Formula & Space group & Case & Functional & Energy above the competing phase assemblage at the GGA-PBEsol level [meV per atom] \\
\hline
cubic ScCuSb & F$\bar{4}$3m, cubic & compare: mixture & PBEsol against the same mixture relaxed again & 122 \\
tetragonal Ca$_{11}$La$_{3}$Sm$_{2}$O$_{14}$ & P4mm, tetragonal & compare: mixture & PBEsol against the same mixture relaxed again & 12 \\
antiferroelectric orthorhombic PbHfO$_{3}$ & - & compare: mixture & PBEsol against the same mixture relaxed again & 13 \\
Zr2AlC MAX phase & P63/mmc & compare: mixture & PBEsol against the same mixture relaxed again & 22 \\